Calculated properties

Task: estimate the r2SCAN+rVV10 result for Pt2Ba6Br3Cl (C2/m).
Answer: DOS at EF with SOC 0.42 per eV per atom

Task: estimate the r2SCAN+rVV10 with HSE06 band edges result for an InP (110)/Ba2CaWO6 (112) heterostructure.
Answer: band offset VBM(InP) − VBM(Ba2CaWO6) 2.73 eV and band offset CBM(InP) − CBM(Ba2CaWO6) -0.134 eV

Task: estimate the r2SCAN with HSE06 band edges result for an Al antisite on the Ca site (AlCa) in Ca11Al14O32 (calcium aluminum oxide) (C2) (growth environment most conducive to this defect, lattice site 4c (0.13, 0.36, 0.39)) (remark: further charges may be stable).
Answer: defect formation energy E^f for a mid-gap Fermi level 0.28 eV

Task: estimate the r²SCAN result for a (121)-oriented surface of Pd4Sb (palladium antimonide) (I4/m) (Pd4Sb-terminated, with Pd4Sb beneath).
Answer: outward relaxation of surface Sb atoms relative to the slab center -0.04 angstrom

Q: What does r²SCAN give for intermetallic Mg2Nb2Ir3 (R-3m)?
A: The absorption cross section per unit volume of a small sphere in water from 400 to 700 nm is 9.4 μm²/μm³ and the absorption cross section per unit volume of a small sphere in water from 700 to 1350 nm is 4.4 μm²/μm³.

Task: estimate the r²SCAN result for GaIn5As3P3 (P3m1).
Answer: directional harmonic mean hole mass ⟨1/mh*⟩⁻¹ 0.101 m_0

Task: estimate the r²SCAN result for In4SiO8 (C2/m).
Answer: volumetric mass density 6.06 g/cm³, energy relative to the most stable decomposition products 237 meV per atom and cohesive energy (E_coh) 4.74 eV atom⁻¹

Task: estimate the rVV10 result for C3H9ClSi (P21/m) (at 1.5 GPa) (remark: doubtful).
Answer: directional harmonic mean hole mass ⟨1/mh*⟩⁻¹ 1.573 m_0